First-principles data

| Crystal | Space group | Case | Functional | Remark | Result |
|---|---|---|---|---|---|
| hexagonal DyMnO3 | P63cm | - | r2SCAN+U | - | shortest Mn–O bond length 1.87 Å; shortest Dy–O bond length 2.27 Å |
| C7H9N | Fdd2 | - | HSE06 hybrid DFT | - | theoretical direct gap Eg^dir 5.25 eV; theoretical Eg^SOC 5.24 eV |
| Ag3FeF8 | P1 | (010) surface, ending in 2 F over 2 Ag, from the bulk band edges | HSE06 hybrid DFT | - | E_vac − E_CBM 6.38 eV |
| CrNi3 | Pmmm | - | r2SCAN meta-GGA | doubtful: it relaxed to a cell whose proportions differ from the given one's by over 8% | net spin moment 0.58 μB/atom |